Ag$_2$Ga$_2$S$_3$Te (space group No. 5), holes | r2SCAN+SOC | Seebeck coefficient at 600 K (doping 1e+18 per cm³): 703 μV/K | Seebeck coefficient at 600 K (doping 1e+19 per cm³): 506 μV/K | Seebeck coefficient at 600 K (doping 1e+20 per cm³): 317 μV/K | Seebeck coefficient at 600 K (doping 1e+21 per cm³): 156 μV/K
CaS$_2$Sn (space group No. 11), holes | HSE06+SOC | Seebeck coefficient at 600 K (doping 1e+18 per cm³): 434 μV/K | Seebeck coefficient at 600 K (doping 1e+19 per cm³): 237 μV/K | Seebeck coefficient at 600 K (doping 1e+20 per cm³): 70 μV/K
GeTeTh (space group No. 139), holes | HSE06+SOC | Seebeck coefficient at 600 K (doping 1e+18 per cm³): -10 μV/K | Seebeck coefficient at 600 K (doping 1e+21 per cm³): 52 μV/K
Ag2TeSe2S (space group Cc), holes | r2SCAN+SOC (remark: The undoped crystal's own electrons and holes change the coefficient by 10 μV/K or more up to 10¹⁸ per cm³ at 600 K and up to 10¹⁹ at 900 K, and the second set's often at heavier doping and lower temperature too. Those values hang on the gap, and on giving electrons and holes the same relaxation time. r2SCAN usually makes a gap too narrow. HSE06 gives these bands a gap of 1.24 eV) | Seebeck coefficient at 600 K (doping 1e+18 per cm³): 632 μV/K | Seebeck coefficient at 600 K (doping 1e+19 per cm³): 446 μV/K | Seebeck coefficient at 600 K (doping 1e+20 per cm³): 257 μV/K | Seebeck coefficient at 600 K (doping 1e+21 per cm³): 98 μV/K
AsGePZn (space group No. 9), holes | HSE06+SOC | Seebeck coefficient at 600 K (doping 1e+18 per cm³): 561 μV/K | Seebeck coefficient at 600 K (doping 1e+19 per cm³): 368 μV/K | Seebeck coefficient at 600 K (doping 1e+20 per cm³): 198 μV/K | Seebeck coefficient at 600 K (doping 1e+21 per cm³): 78 μV/K
O$_2$Si (space group No. 20), electrons | HSE06+SOC | Seebeck coefficient at 600 K (doping 1e+18 per cm³): -506 μV/K | Seebeck coefficient at 600 K (doping 1e+19 per cm³): -310 μV/K | Seebeck coefficient at 600 K (doping 1e+20 per cm³): -133 μV/K
Ag$_3$O$_4$P (space group No. 31), electrons | HSE06+SOC | Seebeck coefficient at 600 K (doping 1e+18 per cm³): -477 μV/K | Seebeck coefficient at 600 K (doping 1e+19 per cm³): -282 μV/K | Seebeck coefficient at 600 K (doping 1e+20 per cm³): -112 μV/K
InIrLi$_2$ (space group No. 216), electrons | r2SCAN+SOC (remark: The undoped crystal's own electrons and holes change the coefficient by 10 μV/K or more up to 10²¹ per cm³ at 300 K, up to 10²¹ at 600 K and up to 10²¹ at 900 K, and the second set's often at heavier doping and lower temperature too. Those values hang on the overlap, and on giving electrons and holes the same relaxation time. HSE06 gives these bands no gap) | Seebeck coefficient at 600 K (doping 1e+18 per cm³): -10 μV/K | Seebeck coefficient at 600 K (doping 1e+19 per cm³): -10 μV/K | Seebeck coefficient at 600 K (doping 1e+20 per cm³): -10 μV/K | Seebeck coefficient at 600 K (doping 1e+21 per cm³): -9 μV/K
Ge$_3$LaTi (space group No. 194), electrons | HSE06+SOC | Seebeck coefficient at 600 K (doping 1e+18 per cm³): -14 μV/K | Seebeck coefficient at 600 K (doping 1e+19 per cm³): -14 μV/K | Seebeck coefficient at 600 K (doping 1e+20 per cm³): -14 μV/K | Seebeck coefficient at 600 K (doping 1e+21 per cm³): -16 μV/K
InGa2AlS6 (space group C2/c), holes | r2SCAN+SOC | Seebeck coefficient at 600 K (doping 1e+18 per cm³): 735 μV/K | Seebeck coefficient at 600 K (doping 1e+19 per cm³): 537 μV/K | Seebeck coefficient at 600 K (doping 1e+20 per cm³): 339 μV/K | Seebeck coefficient at 600 K (doping 1e+21 per cm³): 140 μV/K
GeMgNa$_2$O$_4$ (space group No. 7), holes | HSE06+SOC (remark: The holes are so heavy that they may hop rather than move in bands, which the calculation assumes) | Seebeck coefficient at 600 K (doping 1e+18 per cm³): 848 μV/K | Seebeck coefficient at 600 K (doping 1e+19 per cm³): 649 μV/K | Seebeck coefficient at 600 K (doping 1e+20 per cm³): 451 μV/K | Seebeck coefficient at 600 K (doping 1e+21 per cm³): 255 μV/K
ordered MgSe$_{0.5}$S$_{0.5}$ (space group No. 122), holes | HSE06+SOC | Seebeck coefficient at 600 K (doping 1e+18 per cm³): 748 μV/K | Seebeck coefficient at 600 K (doping 1e+19 per cm³): 550 μV/K | Seebeck coefficient at 600 K (doping 1e+20 per cm³): 354 μV/K | Seebeck coefficient at 600 K (doping 1e+21 per cm³): 172 μV/K
γ-GeMg$_2$O$_4$, holes | HSE06+SOC | Seebeck coefficient at 600 K (doping 1e+18 per cm³): 825 μV/K | Seebeck coefficient at 600 K (doping 1e+19 per cm³): 626 μV/K | Seebeck coefficient at 600 K (doping 1e+20 per cm³): 429 μV/K | Seebeck coefficient at 600 K (doping 1e+21 per cm³): 234 μV/K
NaI·2H$_2$O (space group No. 2), electrons | HSE06+SOC | Seebeck coefficient at 600 K (doping 1e+18 per cm³): -462 μV/K | Seebeck coefficient at 600 K (doping 1e+19 per cm³): -267 μV/K | Seebeck coefficient at 600 K (doping 1e+20 per cm³): -102 μV/K
NbO$_2$ (space group No. 12), electrons | r2SCAN+SOC (remark: The undoped crystal's own electrons and holes change the coefficient by 10 μV/K or more up to 10²⁰ per cm³ at 300 K, up to 10²¹ at 600 K and up to 10²¹ at 900 K, and the second set's often at heavier doping and lower temperature too. Those values hang on the overlap, and on giving electrons and holes the same relaxation time. r2SCAN can close a real gap. HSE06 gives these bands a gap of 0.33 eV) | Seebeck coefficient at 600 K (doping 1e+18 per cm³): -27 μV/K | Seebeck coefficient at 600 K (doping 1e+19 per cm³): -28 μV/K | Seebeck coefficient at 600 K (doping 1e+20 per cm³): -38 μV/K | Seebeck coefficient at 600 K (doping 1e+21 per cm³): -74 μV/K
Cu$_2$S$_2$Se$_2$SiZn (space group No. 42), holes | r2SCAN+SOC | Seebeck coefficient at 600 K (doping 1e+18 per cm³): 692 μV/K | Seebeck coefficient at 600 K (doping 1e+19 per cm³): 494 μV/K | Seebeck coefficient at 600 K (doping 1e+20 per cm³): 305 μV/K | Seebeck coefficient at 600 K (doping 1e+21 per cm³): 150 μV/K